DFT results

With r2SCAN+rVV10, we obtain for amorphous Hf–Ba–O–N (26.3 at.% Hf, 16.8 at.% Ba, 31.9 at.% O and 25 at.% N) (remark: a learned potential made the glass; this method failed its lab check; its conductivities tend to be low) a Allen-Feldman thermal conductivity (100 K) of 0.335 W/(m K), a Allen-Feldman thermal conductivity (150 K) of 0.419 W/(m K), a Allen-Feldman thermal conductivity (200 K) of 0.481 W/(m K), a Allen-Feldman thermal conductivity (250 K) of 0.525 W/(m K), a Allen-Feldman thermal conductivity (400 K) of 0.595 W/(m K) and a Allen-Feldman thermal conductivity (500 K) of 0.617 W/(m K).
With r2SCAN+U, we obtain for rhombohedral MnFe2Sb2(PO4)6 (R-3, No. 148) a shear modulus of 48.6 GPa, a Young's modulus of 119 GPa, a Poisson ratio of 0.23, a density of 3.69 g/cm³, a hydrostatic bulk modulus of 68.6 GPa and a universal anisotropy index of 0.77.
Calculations on N(i) in amorphous SrTiO3 (mean over sites) with DFT-HSE06 (remark: this method failed its lab check; a learned potential made the glass) yield a transition level above valence band (0/-3) of 3.14 eV, a transition level below conduction band (0/-3) of 1.67 eV, a transition level above valence band (+1/-3) of 2.96 eV and a transition level below conduction band (+1/-3) of 1.85 eV.
Calculations on Ga(i) in triclinic GaAl3O6 (P-1, No. 2) (in the growth that favours it most) with r2SCAN with HSE06 band edges (remark: further charges may be stable) yield a formation energy with Fermi level at valence band top (charge +3) of -4.31 eV and a formation energy with Fermi level at valence band top (charge +1) of 2.93 eV.
With r2SCAN+rVV10 with HSE06 band edges, we obtain for the nickel disilicide (110)–monolayer tungsten diselenide interface (remark: this method failed a lab check: a barrier's change between two contacts, against spectra) an electron barrier of 1.209 eV and a hole barrier of 0.54 eV.
Calculations on Ni5Al3 (Cmmm) (+1% biaxial strain in the (010) plane) with DFT-r2SCAN yield a lowest optical phonon at the zone centre (negative if imaginary) of 120.4 cm⁻¹.
With r2SCAN+rVV10, we obtain for a film of zinc(0001) on Al-terminated vanadium aluminum carbide (0001) a work of separation of 1.56 J/m², a work of adhesion (at most twice the metal's surface energy) of 1.15 J/m², a contact angle of 0 degrees and a spacing of 2.46 Å.
Calculations on MnPd8Zn2 (C2/m) with DFT-r2SCAN yield a magnetic moment of 0.00 μB/atom.
Calculations on orthorhombic Ti2GaP (Cmcm, No. 63) (on the lattice of Zr2GaP) with PET-OMat-S (machine-learned potential) yield a lowest optical phonon at the zone centre (negative if imaginary) of 72.96 cm⁻¹.
With DFT-r2SCAN, we obtain for monoclinic Na2AlGaTe4 (Pc, No. 7) a formation energy of -0.78 eV/atom.
With r2SCAN+rVV10, we obtain for orthorhombic RuTa3S8 (Imm2, No. 44) a states at the Fermi level per eV per atom of its element (Ru 4d) of 0.63, a states at the Fermi level per eV per atom of its element (Ta 5d) of 0.57 and a states at the Fermi level per eV per atom of its element (S 3p) of 0.11.
Calculations on Hf2WAl3 (R-3m) (-1.5% uniaxial strain along [0001]) with DFT-r2SCAN yield a lowest optical phonon at the zone centre (negative if imaginary) of 104.7 cm⁻¹.